{"compound": "Fe5Ta4Hf", "space_group": "P4/mmm, tetragonal", "method": "r²SCAN + SOC", "μ₀H_a [T]": 12, "κ (magnetic hardness)": 4.29, "theoretical (BH)_max [kJ/m³]": 22, "μ₀M_spin [T]": 0.33}